{"compound": "AuCu3-type YIn3", "space_group": "Pm-3m", "method": "SevenNet-l3i5 (machine-learned potential)", "remark": "without LO-TO splitting", "ω_max(Γ) [cm⁻¹]": 99}